First-principles data

crystal	symmetry	method	formation enthalpy [eV atom⁻¹]
Ba3CrO5	I4/mcm	GGA-PBE	-2.5